Calculated properties

## I4/mmm tungsten disilicide (001)/P-62m Pt2Ge (10-10) junction
r²SCAN+rVV10 results
work of separation: 3.65 J m-2
closest atomic contact across the interface: 2.24 Å
work function difference (WSi2 minus Pt2Ge): -0.53 eV

## Sr2Mn2P2N in C2/m, No. 12
DFT (r2SCAN) results
intraband plasma frequency: 2.11 eV
root mean square (RMS) electron velocity on the Fermi surface: 3.95 ×10⁵ m/s
product of resistivity and mean free path: 43.9 ×10⁻¹⁶ Ω m²
lowest Drude plasma frequency: 0.31 eV
ωp,max: 3.60 eV
resistivity × MFP along the best axis: 15.1 ×10⁻¹⁶ Ω m²